Computed values

Crystal & Symmetry & System & Theory & Remark & Result \\
\hline
Ba4Nb2O9 & P63/m & Ba vacancy, site 4f at 1/3 2/3 0.14, in the growth that favours it most & r2SCAN with HSE06 band edges & further charges may be stable & formation energy (EF = Eg/2) 0.67 eV \\
Heusler SnMnNi2 & - & - & vdW-DF2 & - & spin magnetic moment of Ni 0.23 Bohr magnetons; spin magnetic moment of Mn 3.60 Bohr magnetons \\
LaB2O4Cl & No. 2 & - & r2SCAN meta-GGA & - & rigidity modulus 37 GPa; Young's modulus (Y) 95 GPa \\
PuNi3-type Co3Gd & - & - & r2SCAN meta-GGA & - & logarithmic volume derivative of the magnetic moment 0.43; bulk modulus (K) 117 GPa \\